DFT results

rhombohedral HgIn4P4S (space group R3m) by SevenNet-0+D3(BJ) (machine-learned potential) → cell volume V (hexagonal axes) 767.8 Å³, number of formula units Z 3
tetragonal MgAg2MoSe4 (space group I-4) by HSE12s (remark: not the ground state) → unit cell volume 426.1 Å³, number of atoms in the cell 16
orthorhombic LaGdC4 (space group Cmmm) by r2SCAN → unit cell volume (Z = 2) 190.4 Å³
GaAsO4 (space group C2221) by r2SCAN → volume of the unit cell (Z = 4) 355.7 Å³
monoclinic In3Al2GaN5P (space group Cm) by r2SCAN → unit cell volume 347.1 Å³, number of formula units Z 2, volume per atom 14.46 Å³
CaHfBi2 (space group C2/m) by r2SCAN → unit-cell volume (8 atoms) 238.1 Å³
monoclinic AgAuZn4 (space group C2/m) by r2SCAN → volume of the unit cell 181.4 Å³, number of atoms in the cell 12
half-Heusler LiAlGe by HSE12s → unit cell volume 213.1 Å³, number of atoms in the cell 12
orthorhombic Ba2PdAs3 (space group Fmmm) by r2SCAN+rVV10 → cell volume 1294 Å³, number of formula units Z 8
trigonal ZnGe2HfO5 (space group P3m1) by rev-vdW-DF2 → unit-cell volume (Z = 1) 135.5 Å³
hexagonal InB2 (space group P6/mmm) by LDA → unit cell volume (3 atoms) 34.03 Å³
La8CuMn7O24 (space group Pm-3m) by r2SCAN+U → volume of the conventional unit cell 472.4 Å³, number of formula units Z 1
LiBiSe2 (space group P41212) by HSEsol → cell volume 378.2 Å³, number of atoms in the cell 16
rhombohedral GaO(OH) (space group R3m) by r2SCAN → unit cell volume (hexagonal axes, 12 atoms) 105.6 Å³
YLa2Al2 (space group Cmmm) by vdW-DF-C09 → conventional cell volume 290.5 Å³, number of formula units Z 2
Au2SbBi (space group P4/mmm) by LDA → unit cell volume 89.67 Å³, number of formula units Z 1
Mg4Te3Br2 (space group I-4m2) by r2SCAN+rVV10 → unit cell volume (Z = 2) 582.8 Å³, volume per atom 32.38 Å³
cubic Fe6GaSn (space group Fm-3m) by r2SCAN → unit cell volume 417.0 Å³, number of formula units Z 4
tetragonal TiRhCoAl (space group P4mm) by MACE-MPA-0 (machine-learned potential) → volume of the unit cell (Z = 1) 53.53 Å³, volume per atom 13.38 Å³
monoclinic Ac3Si2S8I (space group C2/c) by r2SCAN+rVV10 → conventional cell volume (Z = 4) 1480 Å³
Sr4Zr3O10 (space group I4/mmm) by rigid-ion Morse (force field) → unit cell volume (Z = 2) 509.3 Å³
Ag2CdSiS2Se2 (space group Fmm2) by r2SCAN → volume of the unit cell (Z = 4) 765.8 Å³, volume per atom 23.93 Å³
orthorhombic Co2C (space group Pbcn) by PBEsol → unit cell volume (Z = 4) 105.2 Å³, volume per atom 8.768 Å³
rhombohedral Ba2LaPt3Sn3 (space group R32) by HSEsol → cell volume V (hexagonal axes) 724.2 Å³, number of formula units Z 3, volume per atom 26.82 Å³
rhombohedral Y3Cu2Al7 (space group R-3m) by r2SCAN → unit cell volume (hexagonal axes) 658.1 Å³, number of atoms in the cell 36
hexagonal NbVNi6 (space group P-6m2) by PBEsol → unit-cell volume (8 atoms) 90.82 Å³
tetragonal Mg6CuZn (space group I4/mmm) by LAK → cell volume (Z = 2) 311.4 Å³
tetragonal BaWO4 (space group I41/amd) by r2SCAN → unit cell volume 463.9 Å³, number of formula units Z 4, volume per atom 19.33 Å³
tetragonal Co2GeS4 (space group I-42m) by PET-OMat-S (machine-learned potential) (remark: doubtful: it relaxed to a cell whose proportions differ from the given one's by over 8%) → unit cell volume 265.8 Å³, number of formula units Z 2
monoclinic VH4O2Br2 (space group C2/m) by PBEsol (remark: not the ground state) → conventional cell volume (18 atoms) 271.3 Å³
hexagonal ZrMnB4 (space group P6/mmm) by r2SCAN → volume of the conventional unit cell 54.24 Å³, number of formula units Z 1
TaV5Rh2 (space group P-4m2) by r2SCAN → unit cell volume (Z = 1) 112.2 Å³, volume per atom 14.02 Å³